DFT results

According to r2SCAN, Ba2ZnSn in Fm-3m has a ħω_p of 0.42 eV and a r.m.s. Fermi speed of 3.47 ×10⁵ m/s.
At the r2SCAN+rVV10 level, Na7O2I3 in Cmmm shows a minimum sodium–oxygen bond distance d_min of 2.25 angstrom and a minimum sodium–iodine bond distance d_min of 3.25 angstrom.
At the r2SCAN level, Fe2CoP in I-4 shows a ħω_p of 2.18 eV, a r.m.s. Fermi speed of 1.78 ×10⁵ m/s, an electrical resistivity times electron MFP of 27.2 ×10⁻¹⁶ Ω m², a minimum plasma energy ħω_p of 1.84 eV, a maximum plasma frequency of 2.74 eV and a ρλ along the most favorable axis of 19.0 ×10⁻¹⁶ Ω m².
According to r2SCAN+SOC, PtZn2 in P-3m1 has a mean density of states in a window of roughly ±0.2 eV centred on E_F of 0.368 states/eV per atom.